Computed values

1. Cu8 Gd1 Li1 Mg2 Se12 Si4 Te4 [Pm]: r2SCAN (remark: the magnetic order is undecided) energy by which FM order is favored over the best competing order -1 meV per magnetic atom